- K₆AgF₁₂ in R-3, No. 148: r2SCAN shifted to the HSE06 gap computed offset of the absorption onset above the band gap 0.06 eV, direct optical absorption onset E_onset at 10 μm⁻¹ 4.85 eV, optical absorption coefficient for vertical transitions at a wavelength of 589 nm 0.00 per μm, maximum theoretical PV efficiency for a 0.5-micrometer-thick absorber (direct absorption only) 5.3 %
- Ba₂ThPuS₆ in P2₁/c, No. 14: r2SCAN+rVV10 shifted to the HSE06 gap computed offset of the absorption onset above the band gap 0.16 eV, direct optical absorption onset E_onset at 10 μm⁻¹ 2.65 eV, optical absorption coefficient for vertical transitions at a wavelength of 589 nm 0.45 per μm, maximum theoretical PV efficiency for a 0.5-micrometer-thick absorber (direct absorption only) 17.5 %
- Na2Cu2NpSe4 in C2/m: r2SCAN shifted to the HSE06 gap computed offset of the absorption onset above the band gap 0.16 eV, direct optical absorption onset E_onset at 10 μm⁻¹ 2.17 eV, optical absorption coefficient for vertical transitions at a wavelength of 589 nm 6.6 per μm, maximum theoretical PV efficiency for a 0.5-micrometer-thick absorber (direct absorption only) 26.8 %
- Tl₂Sc₂USe₆ in C2/m, No. 12: r2SCAN+rVV10 shifted to the HSE06 gap computed offset of the absorption onset above the band gap 0.58 eV, direct optical absorption onset E_onset at 10 μm⁻¹ 3.40 eV, optical absorption coefficient for vertical transitions at a wavelength of 589 nm 0.00 per μm, maximum theoretical PV efficiency for a 0.5-micrometer-thick absorber (direct absorption only) 10.3 %
- Ti₂NiRuSb₂ in I-42d, No. 122: r2SCAN shifted to the HSE06 gap computed offset of the absorption onset above the band gap 0.48 eV, direct optical absorption onset E_onset at 10 μm⁻¹ 1.75 eV, optical absorption coefficient for vertical transitions at a wavelength of 589 nm 40 per μm, maximum theoretical PV efficiency for a 0.5-micrometer-thick absorber (direct absorption only) 17.7 %
- BaNiPuS₄ in P-1, No. 2: r2SCAN shifted to the HSE06 gap computed offset of the absorption onset above the band gap 0.03 eV, direct optical absorption onset E_onset at 10 μm⁻¹ 0.93 eV, optical absorption coefficient for vertical transitions at a wavelength of 589 nm 25 per μm, maximum theoretical PV efficiency for a 0.5-micrometer-thick absorber (direct absorption only) 24.4 %
- LiScGeS3 in P21/m: r2SCAN+rVV10 shifted to the HSE06 gap computed offset of the absorption onset above the band gap 0.12 eV, direct optical absorption onset E_onset at 10 μm⁻¹ 2.88 eV, optical absorption coefficient for vertical transitions at a wavelength of 589 nm 1.3 per μm, maximum theoretical PV efficiency for a 0.5-micrometer-thick absorber (direct absorption only) 19.9 %
- Cs₂Pb₂TeS₂ in C2/m, No. 12: r2SCAN+rVV10 shifted to the HSE06 gap computed offset of the absorption onset above the band gap 0.41 eV, direct optical absorption onset E_onset at 10 μm⁻¹ 2.11 eV, maximum theoretical PV efficiency for a 0.5-micrometer-thick absorber (direct absorption only) 18.2 %
- Sc₂SeS₂ in Immm, No. 71: r2SCAN shifted to the HSE06 gap computed offset of the absorption onset above the band gap 0.48 eV, direct optical absorption onset E_onset at 10 μm⁻¹ 2.97 eV, optical absorption coefficient for vertical transitions at a wavelength of 589 nm 0.00 per μm, maximum theoretical PV efficiency for a 0.5-micrometer-thick absorber (direct absorption only) 8.2 %
- PdAuTeO₆ in C2/c, No. 15: r2SCAN shifted to the HSE06 gap computed offset of the absorption onset above the band gap 0.21 eV, direct optical absorption onset E_onset at 10 μm⁻¹ 1.60 eV, maximum theoretical PV efficiency for a 0.5-micrometer-thick absorber (direct absorption only) 27.1 %
- NaPaAs₂ in R-3m, No. 166: r2SCAN+rVV10 shifted to the HSE06 gap computed offset of the absorption onset above the band gap 0.10 eV, direct optical absorption onset E_onset at 10 μm⁻¹ 1.96 eV, optical absorption coefficient for vertical transitions at a wavelength of 589 nm 25 per μm, maximum theoretical PV efficiency for a 0.5-micrometer-thick absorber (direct absorption only) 23.9 %
- Ba₃Sr₃Bi₂N₂ in P6₃/mmc, No. 194: r2SCAN shifted to the HSE06 gap + SOC computed offset of the absorption onset above the band gap 0.09 eV, direct optical absorption onset E_onset at 10 μm⁻¹ 1.68 eV, optical absorption coefficient for vertical transitions at a wavelength of 589 nm 18 per μm, maximum theoretical PV efficiency for a 0.5-micrometer-thick absorber (direct absorption only) 29.9 %
- Rb₂Ag₂TiSe₄ in C222, No. 21: r2SCAN+rVV10 shifted to the HSE06 gap computed offset of the absorption onset above the band gap 0.51 eV, direct optical absorption onset E_onset at 10 μm⁻¹ 2.98 eV, optical absorption coefficient for vertical transitions at a wavelength of 589 nm 0.00 per μm, maximum theoretical PV efficiency for a 0.5-micrometer-thick absorber (direct absorption only) 9.0 %
- MnP4O12 in P21: r2SCAN+U shifted to the HSE06 gap computed offset of the absorption onset above the band gap 0.45 eV, direct optical absorption onset E_onset at 10 μm⁻¹ 3.41 eV, optical absorption coefficient for vertical transitions at a wavelength of 589 nm 0.00 per μm, maximum theoretical PV efficiency for a 0.5-micrometer-thick absorber (direct absorption only) 4.5 %
- BaHoFe₄O₇ in P1, No. 1: r2SCAN+U shifted to the HSE06 gap (remark: 4f levels left out) computed offset of the absorption onset above the band gap 0.29 eV, direct optical absorption onset E_onset at 10 μm⁻¹ 2.30 eV, optical absorption coefficient for vertical transitions at a wavelength of 589 nm 0.00 per μm, maximum theoretical PV efficiency for a 0.5-micrometer-thick absorber (direct absorption only) 14.0 %
- Tl₂CdSnO₆ in R3, No. 146: r2SCAN shifted to the HSE06 gap computed offset of the absorption onset above the band gap 0.48 eV, direct optical absorption onset E_onset at 10 μm⁻¹ 2.54 eV, optical absorption coefficient for vertical transitions at a wavelength of 589 nm 4.5 per μm, maximum theoretical PV efficiency for a 0.5-micrometer-thick absorber (direct absorption only) 22.1 %